| compound | symmetry | method | result |
|---|---|---|---|
| Br6CaCs2Pu | Fm-3m | r2SCAN+rVV10 | effective density of states at the valence band edge at 300 K 2.5e+21 cm^-3; energy offset ΔE to the next same-spin valence band 0.00 eV |
| Cl5CsLiPu | C2/c | r2SCAN+rVV10 | effective density of states at the valence band edge at 300 K 1.3e+21 cm^-3; energy offset ΔE to the next same-spin valence band 0.00 eV; absolute energy difference between the majority- and minority-spin VBMs 2.53 eV |